First-principles data

crystal, space group, method, plasma frequency [eV], rms Fermi velocity [×10⁵ m/s], lowest plasma frequency [eV], highest plasma frequency [eV], resistivity times mean free path along best axis [×10⁻¹⁶ Ω m²]
monoclinic Rb2Tl2Te3, C2/m, r2SCAN+rVV10, 0.34, 3.13, 0.09, 0.54, 706